DFT results

Q: What does r²SCAN give for IrSn2 on InGaAs2(110)?
A: The interface energy is 0.78 J/m².

Task: estimate the r²SCAN result for Hf5Si3 on Si(001), with segregated W.
Answer: interface energy 0.85 J/m²

Task: estimate the r²SCAN result for HfSi2 on Si(110), with segregated Sb.
Answer: interface energy 1.25 J/m²

Task: estimate the r²SCAN result for Cd on InAs(100).
Answer: interface energy 0.40 J/m²

Task: estimate the r²SCAN result for AuSn on SiGe(001).
Answer: interface energy 0.81 J/m²

Q: What does r²SCAN give for TiCu2Al on O-terminated diamond(111)?
A: The interface energy is -6.44 J/m².

Q: What does r²SCAN give for Tb on InAlP2(001)?
A: The interface energy is -3.13 J/m².

Q: What does r²SCAN give for TiZn2 on β-Ga2O3(001)?
A: The interface energy is -1.02 J/m².